Computed values

Within DFT-PBEsol, Ba8Cu3Ag3Zn2 in P1 is found to have a unit-cell volume of 526.5 Å³ and a number of atoms in the cell of 16.